Calculated properties

[r²SCAN] Pd8Te in I4/mmm: cell volume V (18 atoms) = 280.3 Å³
[rVV10] S2 Se4 Sn1 Zr2 in No. 156: cell volume V (Z = 1) = 227.6 Å³
[r²SCAN+rVV10] ZrV4W in F-43m: volume of the conventional unit cell = 361.5 Å³, number of formula units Z = 4, volume per atom = 15.06 Å³
[r²SCAN] As1 Mn4 Na1 S3 in No. 25: cell volume V = 225.7 Å³, number of formula units Z = 1
[GGA-PBEsol] ordered Sc2Si0.5Ge0.5S in No. 119: unit cell volume = 296.4 Å³, number of atoms in the cell = 16
[r²SCAN] As1 Pd2 Rh2 Sb1 in No. 99: cell volume = 99.51 Å³, number of formula units Z = 1
[r²SCAN-L] CrB in Cmcm: unit cell volume = 66.32 Å³, number of atoms in the cell = 8, volume per atom = 8.290 Å³
[BEEF-vdW] ordered MoSe1.25Te0.75 in No. 156: cell volume V (12 atoms) = 285.9 Å³
[r²SCAN+U] Co1 F4 Na1 in No. 14: unit cell volume = 143.4 Å³, number of atoms in the cell = 12
[HSE] Ag1 Ba3 Cr4 O32 P8 in No. 1: cell volume (Z = 1) = 649.9 Å³, volume per atom = 13.54 Å³
[r²SCAN+U] Cr1 Ga2 O5 in No. 12: unit-cell volume (Z = 8) = 675.2 Å³
[r²SCAN] Ba1 O8 Si1 V2 in No. 12: conventional cell volume (24 atoms) = 338.6 Å³
[r²SCAN] Ce1 Ge1 Ni1 in No. 194: volume of the conventional unit cell = 115.0 Å³, number of atoms in the cell = 6
[GGA-PBEsol] Cu2 Lu1 O2 S2 Sc1 in No. 99: unit cell volume (8 atoms) = 109.7 Å³
[GGA-PBEsol] titanium diselenide in No. 11: volume of the unit cell (6 atoms) = 129.1 Å³, volume per atom = 21.52 Å³
[r²SCAN] Au1 Cu4 Pd2 Sn1 in No. 38: unit cell volume (Z = 2) = 228.3 Å³, volume per atom = 14.27 Å³
[PBE+rVV10L] Co1 Ir1 Si2 in No. 31: volume of the unit cell (8 atoms) = 103.9 Å³
[GGA-PBE] Al11 Ba7 V2 in No. 164: unit cell volume (Z = 1) = 544.6 Å³, volume per atom = 27.23 Å³
[r²SCAN+U] BiCoPdO6 in P-31c: volume of the unit cell (18 atoms) = 197.1 Å³, volume per atom = 10.95 Å³
[r²SCAN+rVV10] C13H16N2O3 in P-1: conventional cell volume = 571.9 Å³, number of formula units Z = 2
[r²SCAN] Al3 Cu3 Hf3 Ir2 Ni1 in No. 44: cell volume (Z = 2) = 357.2 Å³, volume per atom = 14.88 Å³
[rev-vdW-DF2] S1 Se5 Sn1 Ti2 in No. 8: volume of the conventional unit cell = 411.9 Å³, number of formula units Z = 2, volume per atom = 22.88 Å³
[HSE06+D3] aluminum oxybromide in No. 29: volume of the unit cell (Z = 4) = 235.3 Å³
[MACE-MPA-0+D3(BJ) (machine-learned potential)] K1 La1 O6 Ti2 in No. 38 (remark: doubtful): unit cell volume = 239.4 Å³, number of formula units Z = 2
[SevenNet-l3i5 (machine-learned potential)] Sc6ZnBi2 in P-62m: volume of the unit cell (Z = 1) = 215.2 Å³
[PET-OMAD-S (machine-learned potential)] Al1 Cu3 in No. 139: cell volume = 95.43 Å³, number of atoms in the cell = 8, volume per atom = 11.93 Å³
[r²SCAN] Ca1 N6 in No. 70: unit cell volume (56 atoms) = 736.5 Å³
[DFT-LDA] Hf1 Pb2 Pt5 in No. 139: cell volume V (Z = 2) = 282.5 Å³
[r²SCAN+U] calcium metaniobate in No. 147: conventional cell volume (9 atoms) = 119.7 Å³, volume per atom = 13.30 Å³
[GGA-PBEsol] Co3Al2Ge in Cmmm: volume of the conventional unit cell = 136.7 Å³, number of formula units Z = 2
[DFT-LDA] C1 K1 in No. 189: unit cell volume = 256.5 Å³, number of atoms in the cell = 12
[HSE] lithium aluminum selenide in No. 122: unit cell volume = 370.1 Å³, number of formula units Z = 4